Q: What does DFT-PBEsol give for trigonal BaBi₂Zn₂ (P-3m1)?
A: The density of states within about 0.2 eV of the Fermi energy is 0.088 states/eV per atom.

Q: What does r²SCAN+U give for tetragonal IrMnO₄ (I4₁md)?
A: The Mn 3d partial density of states at the Fermi level per eV per Mn atom is 0.39, the Ir 5d partial density of states at the Fermi level per eV per Ir atom is 0.66 and the O 2p partial density of states at the Fermi level per eV per O atom is 0.17.

Task: estimate the DFT-r2SCAN result for hexagonal BN₃Zn₃ (P6₃/mmc).
Answer: computed smallest valence-to-conduction band separation at the same k-point 0.56 eV

Task: estimate the r²SCAN+U result for Sr4Fe3InO12 (Im-3m).
Answer: ħω_p (intraband, unscreened) 2.72 eV, solar absorptance at zero transmittance 70 %, visible light transmission (VLT) through a 10 nm film 67 % and average imaginary part of the interband relative permittivity (800–2500 nm) 4.3

Q: What does DFT-r2SCAN give for orthorhombic AlGa₂N₄Sc (Cmmm) (+1% biaxial strain in the (010) plane)?
A: The mean atomic volume is 10 Å^3/atom.

Q: What does DFT-PBEsol give for fcc nickel?
A: The density of states within about 0.2 eV of the Fermi energy is 1.675 states/eV per atom, the average electron speed at the Fermi level is 2.802 10⁵ m/s, the spin polarisation of the electronic states near the Fermi level is -80.03 %, the isotropic shear modulus μ (Hill approximation) is 107.5 GPa, the Young's modulus (Voigt–Reuss–Hill average) is 278.5 GPa and the C11 is 315.3 GPa.
In experiments on Ni (Fm-3m), the shear modulus is 73 GPa, the Young's modulus is 214 GPa (fcc) and the C11 is 247 GPa (fcc, 300 K).

Q: What does DFT-r2SCAN give for La4Ni3Pt (Pmm2)?
A: The modulus of rigidity is 14.8 GPa, the modulus of elasticity is 41.2 GPa, the Poisson's ratio is 0.39, the ρ is 8.21 g cm⁻³, the modulus of hydrostatic compression is 62.3 GPa and the Ranganathan–Ostoja-Starzewski anisotropy index is 1.7.

Task: estimate the AM05 result for rhombohedral Ag₃Cu₃Pt₂ (R-3m) (1 + 1 superlattice) (remark: doubtful: it includes the strain energy of another functional's geometry).
Answer: enthalpy of formation 0.0 eV atom⁻¹

Task: estimate the DFT-r2SCAN result for the neutral Va_Na defect in monoclinic CoLaNaO₆W (P2₁/m) (40-atom cell).
Answer: average outward relaxation of the first-neighbor shell around the defect 0.095 angstrom and largest displacement of a host atom 0.156 angstrom

Task: estimate the r²SCAN+rVV10 result for rhombohedral KNdS₂ (R-3m) (at 600 K).
Answer: median phonon MFP for thermal transport 10 nm, thermal-conductivity-weighted median phonon group velocity 2.3 km s⁻¹ and median phonon lifetime (heat-carrying modes) 4.5 ps

Q: What does DFT-r2SCAN give for triclinic Ca₆NaO₁₈Si₄Ti (P-1)?
A: The electric field gradient V_zz at Na is -1.60 ×10²¹ V/m², the asymmetry parameter η of the Na EFG tensor is 0.59, the Na quadrupolar coupling constant C_Q (absolute value) is 4.02 MHz, the highest Na NQR frequency is 2.13 MHz, the electric field gradient V_zz at Ti is -9.90 ×10²¹ V/m² and the asymmetry parameter η of the Ti EFG tensor is 0.14.

Q: What does r²SCAN+U give for orthorhombic Co₂Mn₃O₈ (Pmn2₁)?
A: The ρ is 5.18 g cm⁻³ and the energy above the lowest-energy combination of other phases is -9 meV per atom.
In experiments on it, the density is 5.13 g/cm³ (orthorhombic).